According to PBEsol+DMFT, Nb4Mo (I4/m) has an electronic heat capacity coefficient γ of 15.580 mJ/(mol K²).